Computed values

RuNiGeSi (space group P21/m, #11) by PBE => cell volume (Z = 2) 110.9 Å³, volume per atom 13.86 Å³
RbAgF2 (space group Pa-3, #205) by r²SCAN => cell volume V (Z = 4) 327.2 Å³
InAlNSb (space group R3m, #160) by r²SCAN => conventional cell volume (hexagonal axes, 12 atoms) 259.2 Å³
CaMgCu2As2 (space group Pnnm, #58) by r²SCAN => cell volume 221.0 Å³, number of formula units Z 2
Ba2AgO4 (space group I4/mmm) by WC => cell volume V (14 atoms) 223.9 Å³
Nb2C (diniobium carbide) (space group P-3m1, #164) by PBE => unit cell volume (3 atoms) 42.29 Å³
ScVMo (space group Imma, #74) by r²SCAN => unit cell volume (Z = 4) 212.9 Å³
ScSn3 (space group P63/mmc, #194) by r²SCAN => unit cell volume 196.9 Å³, number of formula units Z 2
ordered PbAs0.25P0.75 (space group P-1, #2) by r2SCAN+rVV10 => conventional cell volume 468.2 Å³, number of atoms in the cell 16
ordered In0.5Al0.5N (space group P3m1, #156) by PBE => unit cell volume 158.8 Å³, number of atoms in the cell 12, volume per atom 13.23 Å³
Li2TaSbO6 (space group R-3, #148) by r²SCAN => unit cell volume (hexagonal axes) 313.8 Å³, number of formula units Z 3, volume per atom 10.46 Å³
CsMgSb (space group P4/nmm) by r²SCAN => cell volume V (Z = 2) 220.4 Å³, volume per atom 36.74 Å³